Calculated properties

Task: estimate the r2SCAN result for Cu6AuGe2 (P-62m).
Answer: conventional cell volume (9 atoms) 120.2 Å³ and volume per atom 13.36 Å³

Q: What does r2SCAN give for hexagonal KCuTe (P63/mmc, #194)?
A: The conventional cell volume (6 atoms) is 171.9 Å³.